r²SCAN run on Y₂CuSi₃ (space group Imm2) finished: CIELAB lightness = 75, a* coordinate in CIELAB color space = -1, color parameter b* = 0.00, CIELAB chroma C* = 1
r²SCAN run on monoclinic HfO₂ (space group P2₁/c), F–C defect pair (F_O–C_O) (remark: C_O–F_O(+7) has rearranged away from the named sites; C_O–F_O(+7) may not be converged; the host may rearrange around C_O(+6); C_O(+6) may not be converged) finished: E_bind (isolated defects minus complex) for C_O⁶⁺ + F_O⁺ -> (C_O-F_O)⁷⁺ = -1.30 eV
HSE run on Zn₇Ga₁₄Ge₁₀N₃₂ (space group Pm) finished: calculated energy gap = 2.9 eV
WC run on SbAlPAs (space group Cm) (remark: doubtful: it includes the strain energy of another functional's geometry) finished: formation enthalpy = -0.1 eV atom⁻¹